{"compound": "Sc₂CuS", "space_group": "Cmcm", "method": "r2SCAN", "unit cell volume (16 atoms) [Å³]": 283.8}
{"compound": "TaW₂Si₆", "space_group": "C2/m", "method": "PET-OMat-S (machine-learned potential)", "unit cell volume [Å³]": 252.5, "number of formula units Z": 2}
{"compound": "Ni2Si", "space_group": "Fm-3m", "method": "MACE-MPA-0 (machine-learned potential)", "conventional cell volume [Å³]": 151.5, "number of atoms in the cell": 12}
{"compound": "Tl₂ICl", "space_group": "Pm", "method": "LDA", "cell volume (4 atoms) [Å³]": 128.7, "volume per atom [Å³]": 32.17}
{"compound": "MgIr₄Ge₆", "space_group": "I4̄2m", "method": "r2SCAN", "unit cell volume [Å³]": 381.3, "number of atoms in the cell": 22}
{"compound": "VTa₈", "space_group": "I4/mmm", "method": "PBEsol", "volume of the conventional unit cell [Å³]": 309.4, "number of formula units Z": 2}
{"compound": "BeCdZnSe₃", "space_group": "Imm2", "method": "PET-OMAD-S (machine-learned potential)", "unit cell volume [Å³]": 265.7, "number of formula units Z": 2}
{"compound": "CdGeAs₂", "space_group": "Aem2", "method": "PBEsol", "volume of the conventional unit cell (Z = 8) [Å³]": 807.6}
{"compound": "Fe₄CoNi₃", "space_group": "P4/mmm", "method": "PBEsol", "unit cell volume [Å³]": 86.15, "number of formula units Z": 1}
{"compound": "AuZn₂Bi", "space_group": "P2₁/m", "method": "r²SCAN+rVV10", "unit-cell volume (80 atoms) [Å³]": 1611}
{"compound": "In₄AuAs₅", "space_group": "Imm2", "method": "MACE-MPA-0 (machine-learned potential)", "unit-cell volume [Å³]": 577.9, "number of atoms in the cell": 20}
{"compound": "CsRh(SeO₄)₂", "space_group": "P3̄", "method": "r²SCAN+rVV10", "cell volume V [Å³]": 188.6, "number of formula units Z": 1}
{"compound": "NbMo2Cu", "space_group": "P4/mmm", "method": "SOGGA", "cell volume V (Z = 1) [Å³]": 59.11, "volume per atom [Å³]": 14.78}
{"compound": "LaZr₂Si", "space_group": "Cmcm", "method": "MACE-MPA-0 (machine-learned potential)", "unit cell volume [Å³]": 385.2, "number of atoms in the cell": 16}
{"compound": "SnSi₄Ge₄C", "space_group": "Cm", "method": "PET-OMat-S (machine-learned potential)", "conventional cell volume [Å³]": 407.7, "number of atoms in the cell": 20, "volume per atom [Å³]": 20.38}
{"compound": "B₆P", "space_group": "R3̄m", "method": "HSE06", "unit cell volume (hexagonal axes, 42 atoms) [Å³]": 362.9}
{"compound": "N₂SeS₂O₂", "space_group": "C2/c", "method": "rev-vdW-DF2", "conventional cell volume [Å³]": 490.0, "number of atoms in the cell": 28}
{"compound": "YHfTiRh₃", "space_group": "I4/mmm", "method": "SevenNet-0 (machine-learned potential)", "cell volume V (24 atoms) [Å³]": 426.5, "volume per atom [Å³]": 17.77}
{"compound": "InGa₃TeSe₃", "space_group": "Cm", "method": "r²SCAN+D3(BJ)", "volume of the unit cell [Å³]": 439.6, "number of atoms in the cell": 16}
{"compound": "LaCN₂F", "space_group": "Cmcm", "method": "PET-MAD-S 1.6 (machine-learned potential)", "cell volume V [Å³]": 267.1, "number of formula units Z": 4, "volume per atom [Å³]": 13.36}
{"compound": "KBiHf₂O₆", "space_group": "Fm3̄m", "method": "MACE-MPA-0 (machine-learned potential)", "unit-cell volume [Å³]": 560.9, "number of atoms in the cell": 40}
{"compound": "LaNdIn₂O₂", "space_group": "Imma", "method": "SevenNet-0 (machine-learned potential)", "volume of the conventional unit cell (24 atoms) [Å³]": 557.2}
{"compound": "YbCuGe", "space_group": "P6₃/mmc", "method": "r2SCAN", "conventional cell volume [Å³]": 114.9, "number of atoms in the cell": 6}
{"compound": "LiMo₂O₄", "space_group": "Imma", "method": "r²SCAN+U+rVV10", "unit cell volume (Z = 4) [Å³]": 328.2, "volume per atom [Å³]": 11.72}
{"compound": "La₂Ru₃Fe₃Si₄", "space_group": "P2/m", "method": "PBEsol", "volume of the conventional unit cell (Z = 1) [Å³]": 184.1, "volume per atom [Å³]": 15.35}
{"compound": "Sc2PdGa9", "space_group": "P4/mmm", "method": "r2SCAN", "cell volume V (12 atoms) [Å³]": 198.6}
{"compound": "LuZnSiAs", "space_group": "P4/nmm", "method": "r2SCAN", "volume of the conventional unit cell [Å³]": 146.1, "number of atoms in the cell": 8, "volume per atom [Å³]": 18.26}
{"compound": "NiSi", "space_group": "I41/amd", "method": "GAM", "cell volume (Z = 4) [Å³]": 85.09}
{"compound": "BeHgZn2Te2Se2", "space_group": "P1", "method": "PBEsol", "volume of the conventional unit cell [Å³]": 198.9, "number of atoms in the cell": 8}
{"compound": "Ru4Pt3", "space_group": "I4/mmm", "method": "PBEsol", "unit cell volume [Å³]": 196.5, "number of atoms in the cell": 14}
{"compound": "CaMgC₂N₄", "space_group": "P2/m", "method": "PBEsol", "cell volume (Z = 1) [Å³]": 99.59}
{"compound": "Ba3Fe2PtO9", "space_group": "P-3m1", "method": "r²SCAN+U", "volume of the conventional unit cell (Z = 1) [Å³]": 197.4}